Calculated properties

[r²SCAN+rVV10] NpSeBr (Pmmn): E_exf = 15.2 meV/Å², E_exfol/atom = 64 meV/atom, ionisation energy of the monolayer = 5.19 eV, 1L electron affinity = 3.99 eV
[r²SCAN] Hf2Pt9Sb (P4/mmm): ε′(633 nm) = 17, imaginary part of the relative permittivity at 633 nm = 31
[r²SCAN] Hf2Rh9Sn (P4/mmm): resistivity × MFP, worst axis = 14.7 ×10⁻¹⁶ Ω m²
[r²SCAN] SrCaAu3 (Cmcm): N_4d(E_F) of Sr in states/(eV·Sr atom) = 0.39, N_3d(E_F) of Ca in states/(eV·Ca atom) = 0.35, N_5d(E_F) of Au in states/(eV·Au atom) = 0.042
[r²SCAN with HSE06 band edges] film of Y3Si5 on Si(110), with C segregation (remark: this method failed its lab check): electron injection barrier = 0.38 eV, hole injection barrier = 0.74 eV
[r²SCAN] CdAg2GeS4 (I-4): minimum optical phonon frequency ω_min at the Γ point (imaginary modes negative) = 25.40 cm⁻¹
[r²SCAN + SOC] ZrNa2Br6 (R-3): r2SCAN band gap with spin-orbit coupling = 3.00 eV
[r²SCAN] amorphous Si70Ta25Al5 oxide (remark: a learned potential made the glass): energy of formation (E_form) = -2.923 eV/atom